First-principles data

Within PET-MAD-S 1.6 (machine-learned potential), WMoGeSi$_{3}$ (Amm2, No. 38) is found to have a volume of the unit cell (12 atoms) of 164.6 Å³ and a volume per atom of 13.71 Å³.
Within DFT-PBEsol, In$_{2}$B$_{4}$NSb$_{5}$ (P3m1, No. 156) is found to have a volume of the unit cell (12 atoms) of 237.3 Å³.
Within DFT-r2SCAN, SrMgAu$_{10}$ (Pmmm, No. 47) is found to have a volume of the unit cell of 248.2 Å³ and a number of formula units Z of 1.
Within PET-OMat-S (machine-learned potential), SiPtGe (Pnma) (remark: doubtful: it relaxed to a cell whose proportions differ from the given one's by over 8%) is found to have a volume of the unit cell of 219.5 Å³, a number of atoms in the cell of 12 and a volume per atom of 18.29 Å³.
ScPdCdZn (F$\bar{4}$3m, No. 216) was studied in DFT-r2SCAN, where its volume of the unit cell (Z = 4) equals 276.5 Å³.
Within PET-MAD-S 1.6 (machine-learned potential), In$_{2}$Ga$_{2}$PAs$_{3}$ (F$\bar{4}$3m, No. 216) is found to have a volume of the unit cell of 1600 Å³, a number of formula units Z of 8 and a volume per atom of 25.00 Å³.
Within MACE-MPA-0 (machine-learned potential), BaCaYBiO6 (F-43m) is found to have a volume of the unit cell (Z = 4) of 643.1 Å³ and a volume per atom of 16.08 Å³.
LiZn (Pm$\bar{3}$m, No. 221) was studied in PET-OMat-S (machine-learned potential), where its volume of the unit cell equals 29.39 Å³, its number of atoms in the cell equals 2 and its volume per atom equals 14.69 Å³.
TaPtSi (P6$_{3}$mc, No. 186) was studied in DFT-HSE06, where its volume of the unit cell equals 91.86 Å³ and its number of formula units Z equals 2.
Within r2SCAN+rVV10, Cs2(SH)(SeH) (Pm) is found to have a volume of the unit cell (Z = 1) of 186.6 Å³.
double perovskite Tb$_{2}$MnNiO$_{6}$ was studied in PBE+U, where its volume of the unit cell (Z = 2) equals 224.6 Å³.
CsRb$_{2}$IrBr$_{6}$ (Pmmn, No. 59) was studied in r2SCAN+rVV10, where its volume of the unit cell equals 778.8 Å³ and its number of formula units Z equals 2.
Within DFT-PBE, CoPd (Imma) is found to have a volume of the unit cell of 213.1 Å³ and a number of formula units Z of 8.
NaNbO$_{2}$ (P6$_{3}$/mmc, No. 194) was studied in DFT-PBEsol, where its volume of the unit cell (8 atoms) equals 88.08 Å³ and its volume per atom equals 11.01 Å³.
BaMn$_{2}$Sb$_{2}$ (I4/mmm, No. 139) was studied in DFT-r2SCAN, where its volume of the unit cell (Z = 2) equals 282.1 Å³.
Within DFT-r2SCAN, AgGaO2 (I-42d) is found to have a volume of the unit cell of 216.4 Å³ and a number of atoms in the cell of 16.